Simulation summary

r²SCAN+rVV10 run on Cs5Rb2OCl (space group Cmc21) finished: Cl quadrupolar coupling constant CQ (absolute value) = 0.856 MHz, Cl NQR frequency ν_NQR (highest line) = 0.436 MHz
DFT (r2SCAN) run on monoclinic RuNi2Ca4C5 (space group C2/m, monoclinic) finished: Ru quadrupolar coupling constant CQ (absolute value) = 220 MHz, Ru NQR frequency ν_NQR (highest line) = 59.0 MHz
DFT (r2SCAN) run on tetragonal SnCo2Mg2 (space group P4/mbm, tetragonal) finished: Co quadrupolar coupling constant CQ (absolute value) = 64.2 MHz, Co NQR frequency ν_NQR (highest line) = 13.5 MHz, EFG Vzz (Sn) = 19.6 ×10²¹ V/m², EFG asymmetry (Sn) = 0.00
DFT (r2SCAN) run on orthorhombic InZn2AuSr (space group Imm2, orthorhombic) finished: In quadrupolar coupling constant CQ (absolute value) = 103 MHz, In NQR frequency ν_NQR (highest line) = 16.8 MHz
r²SCAN+rVV10 run on Cs2PaI2Cl4 (space group I4/mmm) finished: I quadrupolar coupling constant CQ (absolute value) = 124 MHz, I NQR frequency ν_NQR (highest line) = 37.3 MHz, EFG Vzz (Cl) = 0.82 ×10²¹ V/m², EFG asymmetry (Cl) = 0.05, Cl quadrupolar coupling constant CQ (absolute value) = 1.61 MHz, Cl NQR frequency ν_NQR (highest line) = 0.806 MHz
r²SCAN+U run on monoclinic MoGdBa2O6 (space group C2/m, monoclinic) finished: Gd quadrupolar coupling constant CQ (absolute value) = 202 MHz, Gd NQR frequency ν_NQR (highest line) = 101 MHz, EFG Vzz (Mo) = 6.51 ×10²¹ V/m², EFG asymmetry (Mo) = 0.07, Mo quadrupolar coupling constant CQ (absolute value) = 3.46 MHz, Mo NQR frequency ν_NQR (highest line) = 1.04 MHz
r²SCAN+U+rVV10 run on trigonal VScRbCl6 (space group P-31c, trigonal) finished: Sc quadrupolar coupling constant CQ (absolute value) = 0.172 MHz, Sc NQR frequency ν_NQR (highest line) = 0.037 MHz, EFG Vzz (V) = 0.016 ×10²¹ V/m², EFG asymmetry (V) = 0.00, V quadrupolar coupling constant CQ (absolute value) = 0.020 MHz, V NQR frequency ν_NQR (highest line) = 0.004 MHz
DFT (r2SCAN) run on hexagonal AlGa2Sc6 (space group P-62m, hexagonal) finished: Al quadrupolar coupling constant CQ (absolute value) = 10.2 MHz, Al NQR frequency ν_NQR (highest line) = 3.06 MHz
DFT (r2SCAN) run on KCuTiTeSeS (space group P21/m) finished: S quadrupolar coupling constant CQ (absolute value) = 3.76 MHz, S NQR frequency ν_NQR (highest line) = 1.93 MHz
r²SCAN+rVV10 run on Cs2CaCe2S6 (space group C2/m) finished: Ca quadrupolar coupling constant CQ (absolute value) = 1.38 MHz, Ca NQR frequency ν_NQR (highest line) = 0.294 MHz, EFG Vzz (Ce) = 7.80 ×10²¹ V/m², EFG asymmetry (Ce) = 0.04
DFT (r2SCAN) run on Nb2AlC MAX phase (space group P63/mmc) finished: Al quadrupolar coupling constant CQ (absolute value) = 14.6 MHz, Al NQR frequency ν_NQR (highest line) = 4.37 MHz, EFG Vzz (C) = 0.13 ×10²¹ V/m², EFG asymmetry (C) = 0.00
r²SCAN+rVV10 run on BaCaCdBr6 (space group P-31c) finished: Ca quadrupolar coupling constant CQ (absolute value) = 0.185 MHz, Ca NQR frequency ν_NQR (highest line) = 0.040 MHz, EFG Vzz (Cd) = -0.45 ×10²¹ V/m², EFG asymmetry (Cd) = 0.00, EFG Vzz (Br) = 12.4 ×10²¹ V/m², EFG asymmetry (Br) = 0.93
r²SCAN+rVV10 run on monoclinic SnMnCu2Te2Se2 (space group C2, monoclinic) finished: Mn quadrupolar coupling constant CQ (absolute value) = 12.3 MHz, Mn NQR frequency ν_NQR (highest line) = 3.35 MHz, EFG Vzz (Sn) = -2.76 ×10²¹ V/m², EFG asymmetry (Sn) = 0.70, EFG Vzz (Te) = 42.8 ×10²¹ V/m², EFG asymmetry (Te) = 0.02
DFT (r2SCAN) run on monoclinic ZnSrF5 (space group C2/c, monoclinic) finished: Zn quadrupolar coupling constant CQ (absolute value) = 23.1 MHz, Zn NQR frequency ν_NQR (highest line) = 6.60 MHz
DFT (r2SCAN) run on rhombohedral Zn2PtBa (space group R-3m, rhombohedral) finished: Zn quadrupolar coupling constant CQ (absolute value) = 29.8 MHz, Zn NQR frequency ν_NQR (highest line) = 8.94 MHz
r²SCAN+U run on orthorhombic manganese chromate (MnCrO4) (space group Cmcm, orthorhombic) finished: Cr quadrupolar coupling constant CQ (absolute value) = 3.31 MHz, Cr NQR frequency ν_NQR (highest line) = 1.65 MHz